SrVF5 [P21/c]
functional: r2SCAN+U shifted to the HSE06 gap
refractive index at 589 nm (along b): 1.53
refractive index at 589 nm (nearly perpendicular to the ab plane): 1.54
refractive index at 589 nm (at 6° from a): 1.55